Simulation summary

Task: estimate the hybrid DFT (HSE06) result for Mg replacing Al in AlN (remark: further charges may be stable).
Answer: zero-phonon line for electron capture in charge state 0 4.92 eV, reorganisation energy λ for electron capture by a centre of charge 0 0.71 eV, mean phonon energy E$_{ph}$ for capture of an electron by the 0 charge state 76 meV, lower-bound estimate of the Huang–Rhys parameter S for electron trapping in charge state 0 9.2, classical activation energy for non-radiative electron capture by a centre of charge 0 6.29 eV and PL peak position for radiative electron capture by the 0 charge state 4.21 eV

Q: What does r2SCAN with HSE06 band edges give for O replacing F in Ag$_{2}$Zn$_{3}$F$_{8}$ (space group C2/m) (crystallographic site 4i, (x, y, z) = (0.1, 0, 0.67)) (remark: further charges may be stable)?
A: The zero-phonon line for electron capture in charge state 0 is 1.58 eV, the reorganisation energy λ for electron capture by a centre of charge 0 is 0.94 eV, the mean phonon energy E$_{ph}$ for capture of an electron by the 0 charge state is 44 meV, the lower-bound estimate of the Huang–Rhys parameter S for electron trapping in charge state 0 is 21.5, the classical activation energy for non-radiative electron capture by a centre of charge 0 is 0.11 eV and the PL peak position for radiative electron capture by the 0 charge state is 0.63 eV.

Q: What does r2SCAN with HSE06 band edges give for C replacing O in AlGeO$_{3}$ (space group P$\bar{3}$1m)?
A: The zero-phonon transition energy for hole capture by the q = -1 defect is 3.15 eV, the relaxation energy E$_{rel}$ (hole capture, initial charge -1) is 1.13 eV, the average phonon energy ⟨ħω⟩ for hole trapping at a defect of charge -1 is 70 meV, the Huang–Rhys factor (lower bound) for hole capture in the -1 charge state is 16.0, the classical energy barrier for hole capture by multiphonon emission at charge -1 is 0.90 eV and the emission peak energy for radiative hole capture in charge state -1 is 2.02 eV.

Q: What does r2SCAN with HSE06 band edges give for F replacing O in La$_{3}$YO$_{6}$ (space group R$\bar{3}$) (site (0.03, 0.21, 0.41), multiplicity 18, Wyckoff letter f)?
A: The zero-phonon transition energy for hole capture by the q = 0 defect is 4.95 eV, the relaxation energy E$_{rel}$ (hole capture, initial charge 0) is 1.14 eV, the average phonon energy ⟨ħω⟩ for hole trapping at a defect of charge 0 is 42 meV, the Huang–Rhys factor (lower bound) for hole capture in the 0 charge state is 27.1 and the emission peak energy for radiative hole capture in charge state 0 is 3.81 eV.

Task: estimate the r2SCAN with HSE06 band edges result for Mg vacancy in BiMgVO5 (space group P21/c) (remark: further charges may be stable).
Answer: zero-phonon line for electron capture in charge state -1 2.98 eV, reorganisation energy λ for electron capture by a centre of charge -1 1.25 eV, mean phonon energy E$_{ph}$ for capture of an electron by the -1 charge state 49 meV, lower-bound estimate of the Huang–Rhys parameter S for electron trapping in charge state -1 25.8, classical activation energy for non-radiative electron capture by a centre of charge -1 0.59 eV and PL peak position for radiative electron capture by the -1 charge state 1.72 eV

Task: estimate the r2SCAN+rVV10 with HSE06 band edges result for Zr on Y's site in BaYCuSe3 (space group Cmcm) (remark: further charges may be stable).
Answer: zero-phonon transition energy for hole capture by the q = 0 defect 1.39 eV, relaxation energy E$_{rel}$ (hole capture, initial charge 0) 0.27 eV, average phonon energy ⟨ħω⟩ for hole trapping at a defect of charge 0 20 meV, Huang–Rhys factor (lower bound) for hole capture in the 0 charge state 13.3, classical energy barrier for hole capture by multiphonon emission at charge 0 1.19 eV and emission peak energy for radiative hole capture in charge state 0 1.12 eV

Q: What does r2SCAN with HSE06 band edges give for S vacancy in Ag2Al2SeS3 (space group C2) (site 4c at 0.25 0.27 0.7)?
A: The zero-phonon transition energy for hole capture by the q = -1 defect is 2.50 eV, the relaxation energy E$_{rel}$ (hole capture, initial charge -1) is 0.35 eV, the average phonon energy ⟨ħω⟩ for hole trapping at a defect of charge -1 is 28 meV, the Huang–Rhys factor (lower bound) for hole capture in the -1 charge state is 12.7, the classical energy barrier for hole capture by multiphonon emission at charge -1 is 3.26 eV and the emission peak energy for radiative hole capture in charge state -1 is 2.15 eV.

Q: What does hybrid DFT (HSE06) give for W on Ga's site in beta-Ga2O3 (space group C2/m) (site 4i at 0.34 0 0.19)?
A: The zero-phonon line for electron capture in charge state +3 is 2.50 eV, the reorganisation energy λ for electron capture by a centre of charge +3 is 1.07 eV, the mean phonon energy E$_{ph}$ for capture of an electron by the +3 charge state is 82 meV, the lower-bound estimate of the Huang–Rhys parameter S for electron trapping in charge state +3 is 13.0, the classical activation energy for non-radiative electron capture by a centre of charge +3 is 0.48 eV and the PL peak position for radiative electron capture by the +3 charge state is 1.43 eV.